## Sr$_2$AlO$_3$F in P4/nmm
G0W0 with the Bethe-Salpeter equation (from r2SCAN) results
lowest direct exciton energy (G0W0+BSE): 6.54 eV
calculated exciton binding energy E$_b$ accounted for in the optical band gap: 0.57 eV